Simulation summary

formula & space group & functional & volume [Å³ per atom] \\
\hline
triclinic K$_{35}$F$_{39}$ & P$\bar{1}$, #2 & r2SCAN+rVV10 & 19.2 \\